Simulation summary

compound	space group	method	result
HfTa10O25	P-4m2	r2SCAN	atomic volume 13.7 Å^3/atom
BaZnF4 (barium zinc fluoride)	I-42m	HSE06	theoretical energy band gap 7.48 eV
YZrSb	I4/mmm	PBEsol, Reuss's bound at 300 K	Reuss-averaged bulk modulus at 300 K (PBEsol) 84.7 GPa
CsWO3(IO3)	Pna21	r2SCAN	atomic volume 17.1 Å^3/atom